Simulation summary

Compound & Symmetry & Method & Remark & Result \\
\hline
KAg2MoF6 & Fm-3m, #225 & r²SCAN+U & - & unit cell volume (Z = 4) 694.4 Å³ \\
RbF3 & P212121 & r2SCAN & - & unit cell volume 288.8 Å³; number of formula units Z 4; volume per atom 18.05 Å³ \\
Hf5ZrCo2 & Cm, #8 & r²SCAN+rVV10 & - & unit cell volume 303.5 Å³; number of formula units Z 2; volume per atom 18.97 Å³ \\
NaFe5O8 & P4332, #212 & r²SCAN+U & - & unit cell volume 604.2 Å³; number of atoms in the cell 56 \\
Ge5Si & Imm2, #44 & PBEsol & - & unit cell volume (12 atoms) 267.4 Å³ \\
Hf2VN3 & I4/mmm, #139 & PET-OMat-S (machine-learned potential) & - & unit cell volume 131.6 Å³; number of atoms in the cell 12 \\
Sr2AgCu2V3O12 & Fddd, #70 & r²SCAN+U & - & unit cell volume 4074 Å³; number of atoms in the cell 320 \\
Pd5SnP & P4/mmm, #123 & r2SCAN & - & unit cell volume (Z = 1) 109.5 Å³ \\
Ni6PGa2 & P-62m & PBEsol & - & unit cell volume 101.7 Å³; number of atoms in the cell 9 \\
HfAu2 & I4/mmm, #139 & r2SCAN & - & unit cell volume (Z = 2) 110.1 Å³ \\
Mg3ZnO4 & P3m1 & PET-OMAD-S (machine-learned potential) & - & unit cell volume 95.41 Å³; number of formula units Z 1 \\
Ni3Si5P & P3m1, #156 & LDA & - & unit cell volume 115.5 Å³; number of atoms in the cell 9; volume per atom 12.83 Å³ \\
CoPtNi2 & Pmmm, #47 & PBEsol & - & unit cell volume (4 atoms) 46.83 Å³ \\
Zr2CuP & P21/m, #11 & r2SCAN & - & unit cell volume (8 atoms) 136.6 Å³ \\
KSnF3 & R3c, #161 & PBEsol & - & unit cell volume (hexagonal axes) 576.9 Å³; number of formula units Z 6 \\
VAu3 & I4/mmm, #139 & HSE06 & not the ground state & unit cell volume (Z = 2) 137.5 Å³; volume per atom 17.18 Å³ \\